Within r2SCAN, Pt5Rh2Mo2 (C2/m, #12) is found to have an unscreened plasma frequency of 3.70 eV, a Fermi velocity vF (rms) of 3.06 ×10⁵ m/s, a ρ0λ product of 12.4 ×10⁻¹⁶ Ω m², a smallest intraband plasma frequency of 3.31 eV, a maximum Drude plasma frequency of 4.36 eV and a figure of merit ρλ along the optimal transport axis of 9.32 ×10⁻¹⁶ Ω m².

GaHo (Cmcm, #63) was studied in r2SCAN, where its unscreened plasma frequency equals 3.29 eV, its Fermi velocity vF (rms) equals 4.22 ×10⁵ m/s, its ρ0λ product equals 20.2 ×10⁻¹⁶ Ω m², its smallest intraband plasma frequency equals 2.69 eV, its maximum Drude plasma frequency equals 3.81 eV and its figure of merit ρλ along the optimal transport axis equals 14.9 ×10⁻¹⁶ Ω m².

Ba2Au5Ge (Imm2) was studied in r2SCAN, where its unscreened plasma frequency equals 2.81 eV, its Fermi velocity vF (rms) equals 4.96 ×10⁵ m/s, its ρ0λ product equals 33.5 ×10⁻¹⁶ Ω m², its smallest intraband plasma frequency equals 1.83 eV, its maximum Drude plasma frequency equals 3.58 eV and its figure of merit ρλ along the optimal transport axis equals 23.3 ×10⁻¹⁶ Ω m².

Within r2SCAN, Al4Co3Fe (P4/mmm, #123) is found to have an unscreened plasma frequency of 3.30 eV, a Fermi velocity vF (rms) of 4.67 ×10⁵ m/s, a ρ0λ product of 22.7 ×10⁻¹⁶ Ω m², a smallest intraband plasma frequency of 3.24 eV, a maximum Drude plasma frequency of 3.43 eV and a figure of merit ρλ along the optimal transport axis of 22.5 ×10⁻¹⁶ Ω m².

LaCaTe2 (R-3m, #166) was studied in r2SCAN+rVV10, where its unscreened plasma frequency equals 3.52 eV, its Fermi velocity vF (rms) equals 5.71 ×10⁵ m/s, its ρ0λ product equals 23.7 ×10⁻¹⁶ Ω m², its smallest intraband plasma frequency equals 3.16 eV, its maximum Drude plasma frequency equals 3.68 eV and its figure of merit ρλ along the optimal transport axis equals 21.9 ×10⁻¹⁶ Ω m².

Within r2SCAN, CoMnY2Ge2C (Cm, #8) is found to have an unscreened plasma frequency of 1.86 eV, a Fermi velocity vF (rms) of 2.19 ×10⁵ m/s, a ρ0λ product of 34.4 ×10⁻¹⁶ Ω m², a smallest intraband plasma frequency of 1.11 eV, a maximum Drude plasma frequency of 2.30 eV and a figure of merit ρλ along the optimal transport axis of 23.2 ×10⁻¹⁶ Ω m².

Ga3AgY3Ge2 (P-62m, #189) was studied in r2SCAN, where its unscreened plasma frequency equals 3.51 eV, its Fermi velocity vF (rms) equals 5.11 ×10⁵ m/s, its ρ0λ product equals 21.7 ×10⁻¹⁶ Ω m², its smallest intraband plasma frequency equals 3.31 eV, its maximum Drude plasma frequency equals 3.60 eV and its figure of merit ρλ along the optimal transport axis equals 20.4 ×10⁻¹⁶ Ω m².

Within r2SCAN, Cu3IrLa2 (Fmmm, #69) is found to have an unscreened plasma frequency of 3.50 eV, a Fermi velocity vF (rms) of 4.14 ×10⁵ m/s, a ρ0λ product of 18.0 ×10⁻¹⁶ Ω m², a smallest intraband plasma frequency of 2.91 eV, a maximum Drude plasma frequency of 3.97 eV and a figure of merit ρλ along the optimal transport axis of 13.6 ×10⁻¹⁶ Ω m².

Co6Ge2P (P-62m) was studied in r2SCAN, where its unscreened plasma frequency equals 2.35 eV, its Fermi velocity vF (rms) equals 2.84 ×10⁵ m/s, its ρ0λ product equals 32.0 ×10⁻¹⁶ Ω m², its smallest intraband plasma frequency equals 1.78 eV, its maximum Drude plasma frequency equals 2.59 eV and its figure of merit ρλ along the optimal transport axis equals 26.2 ×10⁻¹⁶ Ω m².

Ca9Sr2Ba (P4/mmm, #123) was studied in r2SCAN, where its unscreened plasma frequency equals 2.64 eV, its Fermi velocity vF (rms) equals 3.57 ×10⁵ m/s, its ρ0λ product equals 27.2 ×10⁻¹⁶ Ω m², its smallest intraband plasma frequency equals 2.26 eV, its maximum Drude plasma frequency equals 2.81 eV and its figure of merit ρλ along the optimal transport axis equals 24.6 ×10⁻¹⁶ Ω m².

Within r2SCAN, Cu4Zr2As5 (I4/mmm, #139) is found to have an unscreened plasma frequency of 3.62 eV, a Fermi velocity vF (rms) of 6.11 ×10⁵ m/s, a ρ0λ product of 24.8 ×10⁻¹⁶ Ω m², a smallest intraband plasma frequency of 1.70 eV, a maximum Drude plasma frequency of 4.27 eV and a figure of merit ρλ along the optimal transport axis of 18.4 ×10⁻¹⁶ Ω m².

Within r2SCAN, Y8SiAs4S3 (R-3m, #166) is found to have an unscreened plasma frequency of 3.69 eV, a Fermi velocity vF (rms) of 7.50 ×10⁵ m/s, a ρ0λ product of 27.1 ×10⁻¹⁶ Ω m², a smallest intraband plasma frequency of 3.69 eV, a maximum Drude plasma frequency of 3.70 eV and a figure of merit ρλ along the optimal transport axis of 27.1 ×10⁻¹⁶ Ω m².

Within r2SCAN, ZnMgBaSi2 (I-4m2, #119) is found to have an unscreened plasma frequency of 2.49 eV, a Fermi velocity vF (rms) of 6.33 ×10⁵ m/s, a ρ0λ product of 51.5 ×10⁻¹⁶ Ω m², a smallest intraband plasma frequency of 2.28 eV, a maximum Drude plasma frequency of 2.59 eV and a figure of merit ρλ along the optimal transport axis of 49.2 ×10⁻¹⁶ Ω m².

In6Li2Na (Immm, #71) was studied in r2SCAN, where its unscreened plasma frequency equals 4.78 eV, its Fermi velocity vF (rms) equals 9.27 ×10⁵ m/s, its ρ0λ product equals 22.4 ×10⁻¹⁶ Ω m², its smallest intraband plasma frequency equals 2.68 eV, its maximum Drude plasma frequency equals 7.19 eV and its figure of merit ρλ along the optimal transport axis equals 11.5 ×10⁻¹⁶ Ω m².

Within r2SCAN, SnScLa2O (P4/mmm, #123) is found to have an unscreened plasma frequency of 2.36 eV, a Fermi velocity vF (rms) of 3.32 ×10⁵ m/s, a ρ0λ product of 32.0 ×10⁻¹⁶ Ω m², a smallest intraband plasma frequency of 2.04 eV, a maximum Drude plasma frequency of 2.89 eV and a figure of merit ρλ along the optimal transport axis of 22.1 ×10⁻¹⁶ Ω m².

Ir7Rh4Ni (P-1, #2) was studied in r2SCAN, where its unscreened plasma frequency equals 4.76 eV, its Fermi velocity vF (rms) equals 3.22 ×10⁵ m/s, its ρ0λ product equals 7.96 ×10⁻¹⁶ Ω m², its smallest intraband plasma frequency equals 4.03 eV, its maximum Drude plasma frequency equals 5.45 eV and its figure of merit ρλ along the optimal transport axis equals 6.47 ×10⁻¹⁶ Ω m².